First-principles data

Compound & Symmetry & Functional & Result \\
\hline
tetragonal KP₂Rh₂ & #139 & DFT (PBE) & unit cell volume (Z = 2) 204.6 Å³ \\
orthorhombic ordered VW₀.₇₅Mo₀.₂₅ & #47 & r2SCAN meta-GGA & unit cell volume (8 atoms) 115.0 Å³ \\